Simulation summary

When ScCu₉In₂ in No. 166 is calculated with r2SCAN, the ε_2^inter(0.5 eV) is 145, the ε_2^inter(0.75 eV) is 69, the ε_2^inter(1 eV) is 46, the ε_2^inter(1.25 eV) is 28, the ε_2^inter(1.5 eV) is 20 and the ε_2^inter(2 eV) is 19. When Hf₆Si₂B in No. 189 is calculated with r2SCAN, the ħω_p is 3.18 eV, the square root of the mean-square Fermi velocity is 4.04 ×10⁵ m/s, the figure of merit ρ_0λ is 20.1 ×10⁻¹⁶ Ω m², the ω_p,min is 2.12 eV, the largest principal plasma frequency is 4.63 eV and the ρλ along the most favorable axis is 9.58 ×10⁻¹⁶ Ω m². We ran r2SCAN+U on Cr2VO5 in I41/amd (at 300 K) and found that its median mean free path of heat-carrying phonons is 36 nm, its median group speed of heat-conducting phonon modes is 3.9 km/s and its median relaxation time of heat-carrying phonons is 8.6 ps. We ran r2SCAN on ZrNbCu in P4/nmm and found that its modulus of rigidity (G) is 48.3 GPa, its Young's modulus (Y) is 130 GPa, its Poisson ratio is 0.34, its volumetric mass density is 7.83 g/cm³, its modulus of hydrostatic compression is 136 GPa and its universal anisotropy is 0.03. We ran r2SCAN+rVV10 on RbAgH₂Br₄ in No. 23 and found that its convex hull distance ΔE_hull is 24 meV/atom, its cohesive energy of the solid is 2.56 eV/atom and its volumetric mass density is 4.02 g/cm³. We ran rev-vdW-DF2 on Sb2S2Te in R-3m (remark: doubtful) and found that its direction-averaged hole mass m_h (harmonic mean) is 0.417 m₀. When Sc3Zn4 in I4/mmm is calculated with r2SCAN, the bulk modulus K is 78 GPa. We ran r2SCAN on Zr₂FeRh in No. 123 and found that its Zr local moment is -0.26 μ_B, its Fe local moment is 1.79 μ_B and its Rh local moment is 0.05 μ_B. When half-Heusler TiCoAs is calculated with r2SCAN, the d_NN(Co–As) is 2.41 Å and the d_NN(Ti–Co) is 2.41 Å. When Zr2WN4 in P63/m is calculated with HSE06, the atomic volume is 12 A^3/atom. When low-temperature phase MnBi in No. 194 is calculated with r2SCAN+rVV10, the formation energy from the elements is -0.1 eV/atom. In experiments on it, the formation enthalpy is -20.1 kJ/mol (NiAs type, 298 K). We ran r2SCAN+rVV10 on Rb₃LaY₂Te₆ in No. 12 and found that its convex hull distance ΔE_hull is 4 meV/atom, its cohesive energy of the solid is 4.22 eV/atom, its volumetric mass density is 4.87 g/cm³ and its ΔE_f with SOC is -1.677 eV/atom. We ran r2SCAN on MoFeRh₂ in No. 139 and found that its atomic volume is 14 A^3/atom. When the (211) surface of Sr12Al14O33 in I-4 is calculated with r2SCAN (remark: perhaps lowered by a distortion), the surface energy γ is 1.1 J/m^2. We ran r2SCAN+rVV10 on C₈H₂₀N₂O₂S in No. 15 and found that its electric field gradient V_zz at O is 12.5 ×10²¹ V/m², its η_Q(O) is 0.19, its O quadrupolar coupling constant C_Q (absolute value) is 7.73 MHz, its highest ν_NQR(O) is 2.30 MHz, its electric field gradient V_zz at N is -9.85 ×10²¹ V/m² and its η_Q(N) is 0.36. We ran r2SCAN on orthorhombic LuFeO₃ and found that its formation energy from the elements is -2.8 eV/atom. We ran r2SCAN+rVV10 on C₁₈H₁₈AuN₆NaO₂S₆ in No. 2 and found that its modulus of rigidity (G) is 4.6 GPa, its Young's modulus (Y) is 12.5 GPa, its Poisson ratio is 0.35, its volumetric mass density is 2.07 g/cm³, its modulus of hydrostatic compression is 12.0 GPa and its universal anisotropy is 6.6. When holes in AgTeSe₃ in No. 12 is calculated with r2SCAN+SOC (remark: The undoped crystal's own electrons and holes change the coefficient by 10 μV/K or more up to 10²⁰ per cm³ at 300 K, up to 10²⁰ at 600 K and up to 10²¹ at 900 K, and the second set's often at heavier doping and lower temperature too. Those values, of which some even have their sign reversed, hang on the overlap, and on giving electrons and holes the same relaxation time. r2SCAN can close a real gap. HSE06 gives these bands a gap of 0.16 eV), the thermoelectric power (TEP) at 300 K with doping of 1e+18 per cubic centimetre is -16 μV K⁻¹, the thermoelectric power (TEP) at 300 K with doping of 1e+19 per cubic centimetre is -8 μV K⁻¹, the thermoelectric power (TEP) at 300 K with doping of 1e+20 per cubic centimetre is 48 μV K⁻¹ and the thermoelectric power (TEP) at 300 K with doping of 1e+21 per cubic centimetre is 20 μV K⁻¹. When a Co substitutional on Cu (CoCu) in BaCu₂GeS₄ in No. 152 is calculated with DD-RSH-CAM (remark: further charges may be stable), the (0/+) donor level above the valence band is 2.52 eV and the (0/+) donor level below the conduction band is 0.55 eV. When MgMoNi₆ in No. 123 is calculated with r2SCAN, the Mo-4d N(E_F) per eV per Mo atom is 0.68 and the Ni-3d N(E_F) per eV per Ni atom is 0.17. We ran HSE06 on TiBrCl in No. 31 and found that its calculated smallest valence-to-conduction band separation at the same k-point is 2.73 eV. We ran r2SCAN on Sr₂ZrNbO₆ in No. 225 and found that its electric field gradient V_zz at Sr is 0.00 ×10²¹ V/m², its electric field gradient V_zz at Zr is 0.00 ×10²¹ V/m², its electric field gradient V_zz at Nb is 0.00 ×10²¹ V/m², its electric field gradient V_zz at O is -1.43 ×10²¹ V/m², its η_Q(O) is 0.00 and its O quadrupolar coupling constant C_Q (absolute value) is 0.886 MHz. When TeSe2 in P41212 is calculated with PBEsol, the lowest q = 0 optical phonon frequency ν_opt (minus sign if imaginary) is 35.35 cm-1. When the (0 1 0) surface plane of Fe₉Ge in No. 12 (6.0 Å film) is calculated with HSE12s, the density of electronic states g(E) within roughly 0.2 eV on either side of the Fermi level is 0.319 states/eV per atom, the electron spin polarization in an energy window around E_F is -37.46 % and the highest spin moment of any atom is 3.352 μ_B.